Calculated properties

When tetragonal ZnAgLiSiSe₄ (I-4) is calculated with DFT-LDA, the cell volume V (Z = 2) is 358.3 Å³.
When rhombohedral intermetallic TaTiAl₁₀ (R-3) is calculated with r2SCAN meta-GGA, the cell volume V (hexagonal axes, Z = 3) is 573.0 Å³.
When monoclinic PdRb₂F₂IBr (Pm) is calculated with SevenNet-0 (machine-learned potential), the cell volume V is 213.8 Å³, the number of formula units Z is 1 and the volume per atom is 30.54 Å³.
When orthorhombic molybdenum nickel silicide (MoNiSi) (Pnma) is calculated with r2SCAN meta-GGA, the cell volume V (Z = 4) is 150.6 Å³.
When rhombohedral intermetallic TiWRe₂ (R-3m) is calculated with r2SCAN meta-GGA, the cell volume V (hexagonal axes, Z = 6) is 363.8 Å³ and the volume per atom is 15.16 Å³.
When orthorhombic copper gallium germanide (Cu₂GaGe) (Pmmn) is calculated with r2SCAN meta-GGA, the cell volume V (8 atoms) is 120.6 Å³.
We ran GFN1-xTB (tight binding) on wurtzite AlP (P6₃mc) and found that its cell volume V is 86.02 Å³ and its number of formula units Z is 2.
When cubic lanthanum boride (LaB₆) (Pm-3m) is calculated with PBEsol+D3(BJ), the cell volume V is 69.09 Å³ and the number of atoms in the cell is 7.
We ran MACE-MPA-0 (machine-learned potential) on orthorhombic titanium niobium oxide (TiNbO₄) (Pnc2) and found that its cell volume V is 137.8 Å³ and its number of atoms in the cell is 12.
We ran OFR2 on tetragonal intermetallic Ca₂AuMg (P4/mmm) and found that its cell volume V (Z = 1) is 102.0 Å³.
We ran PET-MAD-S 1.6 (machine-learned potential) on monoclinic Lu₃LaN₂Se₂F₂ (Cm) and found that its cell volume V (20 atoms) is 378.2 Å³ and its volume per atom is 18.91 Å³.
When tetragonal intermetallic Y₂ScIn₂ (P4/mbm) is calculated with GGA-PBEsol, the cell volume V is 264.3 Å³ and the number of formula units Z is 2.
We ran r2SCAN meta-GGA on NaAsS2 (C2/c) and found that its cell volume V is 359.2 Å³ and its number of atoms in the cell is 16.
We ran BEEF-vdW on RhSn (R-3m) and found that its cell volume V (hexagonal axes, Z = 3) is 111.4 Å³.
When orthorhombic Cd₅ZnP₂Bi₂ (Cmmm) is calculated with GGA-PBEsol, the cell volume V is 540.5 Å³ and the number of atoms in the cell is 20.
When monoclinic SrCo₃P₄O₁₄ (P2₁/c) is calculated with r2SCAN+U, the cell volume V is 511.7 Å³ and the number of atoms in the cell is 44.
When tetragonal NbEuNaKO₅ (P4/nmm) is calculated with r2SCAN meta-GGA, the cell volume V (18 atoms) is 264.4 Å³.
We ran r2SCAN meta-GGA on monoclinic Cu₂GeO₅ (Pm) and found that its cell volume V (Z = 10) is 896.8 Å³.
When orthorhombic MnHoPS (Pnma) is calculated with r2SCAN+rVV10, the cell volume V is 346.1 Å³ and the number of atoms in the cell is 16.
When rhombohedral indium gallium phosphide (InGa₂P₃) (R3) is calculated with GFN1-xTB (tight binding), the cell volume V (hexagonal axes, Z = 6) is 843.7 Å³.
We ran HSE06 hybrid DFT on tetragonal intermetallic Au₈In (I4/mmm) and found that its cell volume V is 322.8 Å³ and its number of atoms in the cell is 18.
When orthorhombic cobalt silver indium antimonide (CoAgInSb) (Pmn2₁) is calculated with MACE-MPA-0 (machine-learned potential), the cell volume V is 161.8 Å³ and the number of formula units Z is 2.
We ran GFN1-xTB (tight binding) on rock-salt PbSe (Fm-3m) and found that its cell volume V (Z = 4) is 207.8 Å³ and its volume per atom is 25.98 Å³.
When Pd7IrS8 (P-4) is calculated with r2SCAN meta-GGA, the cell volume V (Z = 1) is 277.0 Å³.